Computed values

At the DFT-r2SCAN level, CaNi4Al8 in I4/mmm shows a wavelength of the reflectance dip of 600 nm and a R_min at the reflectivity dip of 44 %.
At the DFT-r2SCAN level, Th3Al2C2 in I4/mmm shows a wavelength of the reflectance dip of 440 nm and a R_min at the reflectivity dip of 47 %.
At the r²SCAN+rVV10 level, LaYBiAs in R3m shows a wavelength of the reflectance dip of 600 nm and a R_min at the reflectivity dip of 33 %.
According to DFT-r2SCAN, YScZr2N4 in Imma has a wavelength of the reflectance dip of 500 nm and a R_min at the reflectivity dip of 1 %.
According to DFT-r2SCAN, NbPdAuZn in P4mm has a wavelength of the reflectance dip of 450 nm and a R_min at the reflectivity dip of 42 %.
At the DFT-r2SCAN level, Tb2Cu2In in P4/mbm shows a wavelength of the reflectance dip of 530 nm and a R_min at the reflectivity dip of 43 %.
According to DFT-r2SCAN, SrPtZnSi2 in I-4m2 has a wavelength of the reflectance dip of 690 nm and a R_min at the reflectivity dip of 34 %.
At the DFT-r2SCAN level, MgPt2In2 in Pmmn shows a wavelength of the reflectance dip of 420 nm and a R_min at the reflectivity dip of 39 %.
At the DFT-r2SCAN level, Hf2RuAu3 in P4mm shows a wavelength of the reflectance dip of 690 nm and a R_min at the reflectivity dip of 44 %.
At the DFT-r2SCAN level, PtAgB in R-3m shows a wavelength of the reflectance dip of 660 nm and a R_min at the reflectivity dip of 53 %.
At the DFT-r2SCAN level, ScMg2Ir in Cmcm shows a wavelength of the reflectance dip of 530 nm and a R_min at the reflectivity dip of 43 %.
At the DFT-r2SCAN level, CaRuRh2Ga4 in R-3m shows a wavelength of the reflectance dip of 440 nm and a R_min at the reflectivity dip of 43 %.
At the DFT-r2SCAN level, Sc3InCN in P-3m1 shows a wavelength of the reflectance dip of 460 nm and a R_min at the reflectivity dip of 33 %.
According to DFT-r2SCAN, La2NSe in R3m has a wavelength of the reflectance dip of 600 nm and a R_min at the reflectivity dip of 18 %.
According to DFT-r2SCAN, CuGaAl in F-43m has a wavelength of the reflectance dip of 590 nm and a R_min at the reflectivity dip of 37 %.
According to DFT-r2SCAN, Ba4YZn5 in P4/mmm has a wavelength of the reflectance dip of 570 nm and a R_min at the reflectivity dip of 50 %.
At the DFT-r2SCAN level, Sr2Pd2GaAl in Ibam shows a wavelength of the reflectance dip of 400 nm and a R_min at the reflectivity dip of 45 %.
According to r²SCAN+rVV10, LaSiBi in Cmcm has a wavelength of the reflectance dip of 560 nm and a R_min at the reflectivity dip of 44 %.
At the DFT-r2SCAN level, Mg4Pd2AgAu in R-3m shows a wavelength of the reflectance dip of 530 nm and a R_min at the reflectivity dip of 61 %.
At the DFT-r2SCAN level, Y3Ir2In4 in P-6 shows a wavelength of the reflectance dip of 400 nm and a R_min at the reflectivity dip of 45 %.
According to DFT-r2SCAN, BaPtSn2Ge in I4mm has a wavelength of the reflectance dip of 750 nm and a R_min at the reflectivity dip of 51 %.
According to DFT-r2SCAN, Ti4C2AsSe in P-6m2 has a wavelength of the reflectance dip of 440 nm and a R_min at the reflectivity dip of 38 %.
At the DFT-r2SCAN level, SrPd4Ge12 in Im-3 shows a wavelength of the reflectance dip of 630 nm and a R_min at the reflectivity dip of 57 %.
At the r²SCAN+rVV10 level, Cu2HgGeTe2Se2 in Fmm2 shows a wavelength of the reflectance dip of 520 nm and a R_min at the reflectivity dip of 31 %.
At the r²SCAN+rVV10 level, La4NBrCl4 in C2/m shows a wavelength of the reflectance dip of 480 nm and a R_min at the reflectivity dip of 11 %.
At the DFT-r2SCAN level, Mg2NiCuGe2 in Ibam shows a wavelength of the reflectance dip of 530 nm and a R_min at the reflectivity dip of 33 %.
At the r²SCAN+rVV10 level, BaSrPd2As2 in P-3m1 shows a wavelength of the reflectance dip of 530 nm and a R_min at the reflectivity dip of 32 %.
At the DFT-r2SCAN level, Sr2Pt3CuSb4 in P-4m2 shows a wavelength of the reflectance dip of 510 nm and a R_min at the reflectivity dip of 33 %.
At the DFT-r2SCAN level, Ba5Ag4In in P4/mmm shows a wavelength of the reflectance dip of 610 nm and a R_min at the reflectivity dip of 30 %.
At the DFT-r2SCAN level, La3IrAu2 in C2/m shows a wavelength of the reflectance dip of 490 nm and a R_min at the reflectivity dip of 22 %.
According to DFT-r2SCAN, CaCuAgGe2 in I-4m2 has a wavelength of the reflectance dip of 650 nm and a R_min at the reflectivity dip of 35 %.
At the DFT-r2SCAN level, HfNb2Mo3 in P4/mmm shows a wavelength of the reflectance dip of 490 nm and a R_min at the reflectivity dip of 50 %.